{"formula": "tetragonal W4ThSrSi4C2", "sg": "P4/mmm, #123", "xc": "r2SCAN meta-GGA", "conventional cell volume (12 atoms) [Å³]": 195.5}
{"formula": "trigonal InLiTl2Cl6", "sg": "P-3m1, #164", "xc": "DFT (PBE)", "unit-cell volume (Z = 1) [Å³]": 288.2, "volume per atom [Å³]": 28.82}
{"formula": "Zr5NbC2N4", "sg": "Amm2", "xc": "MACE-MPA-0 (machine-learned potential)", "unit cell volume (Z = 2) [Å³]": 319.4, "volume per atom [Å³]": 13.31}
{"formula": "KNaCdTe2", "sg": "I-4m2", "xc": "MS2", "cell volume (10 atoms) [Å³]": 334.4, "volume per atom [Å³]": 33.44}
{"formula": "cubic MnHfFe4O8", "sg": "F-43m, #216", "xc": "DFT (PBE)", "remark": "not the ground state", "unit cell volume [Å³]": 654.0, "number of atoms in the cell": 56}
{"formula": "Sb4S3", "sg": "Pnma", "xc": "r2SCAN meta-GGA", "unit-cell volume (Z = 4) [Å³]": 941.1}
{"formula": "PbSn2HgTe4", "sg": "Pmmm", "xc": "SG4", "unit cell volume (8 atoms) [Å³]": 241.7}
{"formula": "triclinic Fe4CsS8", "sg": "P1, #1", "xc": "r2SCAN meta-GGA", "volume of the conventional unit cell (Z = 1) [Å³]": 370.4}
{"formula": "Cr3Fe", "sg": "Pm-3n", "xc": "DFT (PBEsol)", "remark": "doubtful", "cell volume (8 atoms) [Å³]": 87.17}
{"formula": "cubic ZnN2O6", "sg": "Pa-3, #205", "xc": "SevenNet-0 (machine-learned potential)", "unit-cell volume (Z = 4) [Å³]": 444.7}
{"formula": "cubic TiBaF6", "sg": "Fm-3m, #225", "xc": "r2SCAN meta-GGA", "unit cell volume [Å³]": 713.6, "number of formula units Z": 4}
{"formula": "rhombohedral Ag", "sg": "R-3m, #166", "xc": "r2SCAN meta-GGA", "unit cell volume (hexagonal axes, 9 atoms) [Å³]": 155.9, "volume per atom [Å³]": 17.32}